Computed values

PET-OMat-S (machine-learned potential) run on Al₅Co₄Ni [P4/mmm] finished: unit cell volume (Z = 1) = 116.9 Å³, volume per atom = 11.69 Å³
BEEF-vdW run on S₃SeZn₄ [Cm] finished: cell volume = 342.2 Å³, number of atoms in the cell = 16
GGA-PBEsol run on Pd3Ge [Pm-3m] finished: unit cell volume = 57.88 Å³, number of atoms in the cell = 4, volume per atom = 14.47 Å³
MEAM (force field) run on L12 CuPt3 [Pm-3m] finished: unit cell volume (Z = 1) = 57.50 Å³
SevenNet-0+D3(BJ) (machine-learned potential) run on Br₄Cs₂F₂Sn [C2/m] finished: unit cell volume = 590.9 Å³, number of formula units Z = 2
GGA-PBEsol run on SeTe₂Zr₃ [R32] finished: volume of the unit cell (hexagonal axes, Z = 3) = 397.5 Å³, volume per atom = 22.09 Å³
HSE06 run on GeO₃₂TiW₇Y₇ [P1] finished: cell volume = 594.2 Å³, number of atoms in the cell = 48, volume per atom = 12.38 Å³
r2SCAN+D4 run on FNTh [P-3m1] finished: cell volume V (Z = 4) = 193.4 Å³
HSE06 run on Ag₂AuZr [I4/mmm] finished: conventional cell volume (8 atoms) = 146.4 Å³
r²SCAN run on CMo₂Nb₃ [P2₁/m] finished: volume of the conventional unit cell (Z = 12) = 1100 Å³
Stillinger-Weber (force field) run on CdTe₂Zn [P3m1] finished: unit-cell volume = 248.2 Å³, number of formula units Z = 2, volume per atom = 31.02 Å³
MACE-MPA-0 (machine-learned potential) run on Li₂Na₂OTe [R-3m] finished: unit cell volume (hexagonal axes) = 376.6 Å³, number of atoms in the cell = 18, volume per atom = 20.92 Å³
LDA run on Co₄MgY [F-43m] (remark: doubtful) finished: unit-cell volume (Z = 4) = 312.0 Å³
r²SCAN run on BaIrO₆Ta [P312] finished: volume of the unit cell = 140.6 Å³, number of atoms in the cell = 9
r²SCAN run on V2Pd6Pt [C2/m] finished: volume of the conventional unit cell = 263.3 Å³, number of formula units Z = 2
r2SCAN+rVV10 run on EuOs4Sb12 [Im-3] finished: cell volume = 814.0 Å³, number of atoms in the cell = 34
r2SCAN+U run on AuCo₃O₆ [C2/m] finished: cell volume = 195.6 Å³, number of atoms in the cell = 20
rigid-ion Morse (force field) run on Al₂NiO₄ [Fd-3m] finished: unit cell volume (56 atoms) = 524.5 Å³
PET-OMat-S (machine-learned potential) run on CaCu₁₀Hf [P6/mmm] finished: cell volume = 172.7 Å³, number of formula units Z = 1
SevenNet-l3i5 (machine-learned potential) run on CaO₆Pb₂Zr [F-43m] finished: cell volume (40 atoms) = 603.2 Å³
r²SCAN run on IrO₃Sr [Cmcm] finished: unit cell volume (Z = 4) = 245.8 Å³, volume per atom = 12.29 Å³
BLYP run on IK₂O₆Y [Fm-3m] finished: conventional cell volume = 592.7 Å³, number of atoms in the cell = 40, volume per atom = 14.82 Å³
GGA-PBE run on InLi₃ [Fm-3m] finished: unit-cell volume = 295.7 Å³, number of formula units Z = 4, volume per atom = 18.48 Å³
HSE06+D3 run on HgI [R-3m] finished: unit cell volume (hexagonal axes, 12 atoms) = 497.3 Å³
PET-OMat-S (machine-learned potential) run on Al₈Cd₂NiPt [P2/m] finished: unit cell volume (12 atoms) = 223.8 Å³, volume per atom = 18.65 Å³
r²SCAN run on NbSiTi [I4/mmm] finished: unit-cell volume (Z = 4) = 189.4 Å³
rev-vdW-DF2 run on Ge₂S₅Sc₂ [P-3m1] finished: cell volume (9 atoms) = 185.9 Å³
GGA-PBEsol run on Al₂Ga₃La [P-3m1] finished: volume of the unit cell (6 atoms) = 117.5 Å³
rev-vdW-DF2 run on Bi₄GeTe₇ [P-3m1] finished: unit-cell volume = 401.6 Å³, number of formula units Z = 1
GGA-PBEsol run on B2 HgLu finished: volume of the unit cell (Z = 1) = 46.39 Å³
GGA-PBEsol run on HfO₄Pb [I4₁/a] finished: unit cell volume = 286.7 Å³, number of formula units Z = 4
GGA-PBEsol run on CoO₅SrTe [C2/c] finished: unit cell volume = 433.2 Å³, number of formula units Z = 4